Calculated properties

Q: What does r²SCAN give for MgHgCd2S4 (space group I-42m)?
A: The energy of the next band above the CBM at the same k-point, relative to the CBM is 2.38 eV, the smallest energy separation to the next band among states near the valence band maximum is 0.00 eV, the hole effective mass in the lightest direction is 1.03 m₀, the maximum eigenvalue of the hole effective-mass tensor is 1.05 m₀, the magnitude of the exchange splitting of the valence band edge is 0.00 eV and the energy separation between the highest and second-highest valence bands at the VBM k-point is 0.03 eV.

Task: estimate the r2SCAN+rVV10 result for GeO (space group Pca21, #29).
Answer: root-mean-square displacement of germanium atoms along a at 298 K 0.102 Å, root mean square displacement (RMSD) of Ge along the crystallographic b axis at 298 K 0.114 Å, rms displacement of Ge along c at 298 K 0.094 Å, root-mean-square displacement of oxygen atoms along a at 298 K 0.100 Å, root mean square displacement (RMSD) of O along the crystallographic b axis at 298 K 0.136 Å and rms displacement of O along c at 298 K 0.091 Å

Q: What does PET-OMAD-S (machine-learned potential) give for TlCu2Mg3 (space group P4/mmm, #123)?
A: The modulus of rigidity (Hill average) is 19.83 GPa, the Young's modulus (Voigt–Reuss–Hill average) is 52.80 GPa, the C11 is 83.04 GPa, the C12 is 42.66 GPa, the C13 is 41.90 GPa and the C33 is 59.29 GPa.

Q: What does r²SCAN give for MoCrSc2N5 (space group P3m1, #156)?
A: The cell volume per atom is 10.1 Å³/atom.

Task: estimate the r2SCAN+rVV10 result for CuCd2GaTe4 (space group I-42m) (at 300 K).
Answer: cubic force at classical thermal amplitudes (% of harmonic) 22, % of heat-carrying phonon scattering from 4ph processes 19 and percentage of κ_lat carried by phonon coherences 2

Task: estimate the r2SCAN+U+rVV10 result for In4Ti3Br12 (space group Cm).
Answer: enthalpy of formation -1.14 eV atom⁻¹

Task: estimate the r²SCAN result for NpYLa2O8 (space group P2/m, #10).
Answer: theoretical direct band gap with SOC 0.89 eV

Q: What does HSE06 give for MgCaPH (space group P4/nmm, #129)?
A: The frequency of the lowest Γ-point optical mode (negative values denote imaginary frequencies) is 84.89 cm^-1.